DFT results

α-GaN, defect pair of substitutional C on the Ga site and substitutional S on the N site by HSE -> net spin moment at charge +2 0 μB, net spin moment at charge +1 1 μB
h-BN (P63/mmc), Al on B's site next to a vacancy of B by HSE (remark: another spin is within 0.1 eV) -> net spin moment at charge -1 0 μB